Simulation summary

revPBE predicts that ReTe2 [P-3m1, #164] (remark: another spin order may be lower) has a M_tot of 1.07 μB per formula unit.
DFT-r2SCAN gives NbPd2Pt [Pmmn, #59] a M_tot of 0.00 μB per formula unit.
DFT-r2SCAN gives MnGeSe3 [R3, #146] (remark: not the ground state) a M_tot of 0.01 μB per formula unit.
vdW-DF gives ZnMn2Se4 [Fd-3m, #227] a M_tot of 7.84 μB per formula unit.
r2SCAN+rVV10 predicts that TaSI3 [P2/c] has a M_tot of 0.00 μB per formula unit.
revPBE0 gives KScMnCl6 [P312, #149] (remark: another spin order may be lower) a M_tot of 5.00 μB per formula unit.
DFT-PBEsol gives NaAu4Al4 [I422, #97] a M_tot of 0.00 μB per formula unit.
PBE0 gives Na2PtH4 [I4/mmm, #139] a M_tot of 0.00 μB per formula unit.
DFT-r2SCAN predicts that PrPa2O6 [P-3m1, #164] (remark: 4f moments left out; the magnetic order is undecided) has a M_tot of 1.00 μB per formula unit.
DFT-PBEsol gives Sc3Mn2IrSn2Ge [Pm, #6] (remark: another spin order may be lower) a M_tot of 5.80 μB per formula unit.
r2SCAN+rVV10 gives K2PdBi2 [Cmmm, #65] a M_tot of 0.00 μB per formula unit.
PW91 predicts that Fe3Co2Ni [P4/mmm, #123] has a M_tot of 12.07 μB per formula unit.
MS2 gives FePtPdCu [I-4m2, #119] a M_tot of 3.93 μB per formula unit.
DFT-HSE06 predicts that Fe7Cu [Fm-3m, #225] (remark: another spin order may be lower) has a M_tot of 21.33 μB per formula unit.
DFT-r2SCAN gives OsGaAl [Fdd2, #43] a M_tot of 0.00 μB per formula unit.
DFT-r2SCAN predicts that low clinoenstatite MgSiO3 has a M_tot of 0.00 μB per formula unit.
DFT-r2SCAN gives Hf2Zr3S3 [P-6m2, #187] a M_tot of 0.00 μB per formula unit.
DFT-r2SCAN gives CoPtFe5 [R3m] (remark: another spin order may be lower) a M_tot of 16.65 μB per formula unit.
r2SCANh gives ErInO3 [P6_3cm, #185] (remark: 4f moments left out) a M_tot of 0.00 μB per formula unit.
vdW-DF-cx predicts that Sc2OSI2 [P2_1/m, #11] has a M_tot of 0.00 μB per formula unit.
DFT-r2SCAN gives Ba2LaCu3O6 [P4/mmm, #123] a M_tot of 0.00 μB per formula unit.
DFT-r2SCAN gives Gd2O3 [Ia-3] (remark: other calculations of this phase find no net moment) a M_tot of 14.0 μB per formula unit.
DFT-r2SCAN predicts that Co3PtNi8 [C2/m, #12] (remark: another spin order may be lower) has a M_tot of 12.10 μB per formula unit.
rev-vdW-DF2 gives FePt [C2/m, #12] a M_tot of 3.16 μB per formula unit.